DFT results

r2SCAN meta-GGA run on Ba2S4Zr (No. 139) finished: volume of the unit cell (14 atoms) = 394.7 Å³, volume per atom = 28.19 Å³
DFT (PBEsol) run on Al4AsSb3 (Amm2) finished: volume of the unit cell = 440.3 Å³, number of formula units Z = 2, volume per atom = 27.52 Å³
r2SCAN+rVV10 run on Rb2SmInI6 (R3) finished: volume of the unit cell (hexagonal axes) = 1410 Å³, number of atoms in the cell = 30, volume per atom = 46.99 Å³
r2SCAN meta-GGA run on Ir2NiSc4 (No. 166) finished: volume of the unit cell (hexagonal axes, 21 atoms) = 384.1 Å³, volume per atom = 18.29 Å³
r2SCAN+D4 run on Bi2PtS3Se2 (No. 164) finished: volume of the unit cell (Z = 1) = 195.1 Å³
PET-OMAD-S+D3(BJ) (machine-learned potential) run on Zn2NCl (R3m) finished: volume of the unit cell (hexagonal axes) = 188.1 Å³, number of formula units Z = 3
r2SCAN meta-GGA run on CuGa2Se4 (No. 121) finished: volume of the unit cell (Z = 2) = 327.0 Å³
GFN1-xTB (tight binding) run on AsGa3P2 (No. 36) finished: volume of the unit cell = 550.6 Å³, number of formula units Z = 4, volume per atom = 22.94 Å³
r2SCAN meta-GGA run on sodium iridate (No. 12) finished: volume of the unit cell (24 atoms) = 270.2 Å³, volume per atom = 11.26 Å³
r2SCAN meta-GGA run on Cu3Zr5 (No. 123) finished: volume of the unit cell (Z = 1) = 150.6 Å³
DFT-LDA run on Ta2NbWO6 (Cm) finished: volume of the unit cell (Z = 2) = 217.7 Å³
PET-OMAD-S (machine-learned potential) run on orthorhombic NiGe (Pnma) finished: volume of the unit cell = 104.8 Å³, number of atoms in the cell = 8, volume per atom = 13.10 Å³
r2SCAN meta-GGA run on platinum dialuminide (No. 140) finished: volume of the unit cell (12 atoms) = 192.5 Å³, volume per atom = 16.04 Å³
r2SCAN meta-GGA run on Cu5Y3 (No. 63) finished: volume of the unit cell (Z = 4) = 600.0 Å³
r2SCAN meta-GGA run on ReSi4V (No. 22) finished: volume of the unit cell (Z = 4) = 302.6 Å³, volume per atom = 12.61 Å³
DFT (PBE) run on Hf9MnPRe3 (No. 194) finished: volume of the unit cell (Z = 2) = 533.4 Å³, volume per atom = 19.05 Å³